Computed values

crystal & symmetry & method & result \\
\hline
NiAs-type CoSb & - & r²SCAN & 1D u$_{rms}$(Co) at 298 K 0.074 angstrom; 1D u$_{rms}$(Sb) at 298 K 0.071 angstrom \\
inverse perovskite Sm$_{3}$InN & - & r²SCAN & 1D u$_{rms}$(Sm) at 298 K 0.083 angstrom; 1D u$_{rms}$(In) at 298 K 0.088 angstrom; 1D u$_{rms}$(N) at 298 K 0.076 angstrom \\
MnV$_{2}$O$_{6}$ & C2/c, monoclinic & r2SCAN+U & 1D u$_{rms}$(Mn) at 298 K 0.102 angstrom; 1D u$_{rms}$(V) at 298 K 0.105 angstrom; 1D u$_{rms}$(O) at 298 K 0.133 angstrom \\
NaPr$_{2}$OsO$_{6}$ & P2$_{1}$/c, monoclinic & r²SCAN & 1D u$_{rms}$(Na) at 298 K 0.086 angstrom; 1D u$_{rms}$(Pr) at 298 K 0.074 angstrom; 1D u$_{rms}$(Os) at 298 K 0.059 angstrom; 1D u$_{rms}$(O) at 298 K 0.086 angstrom \\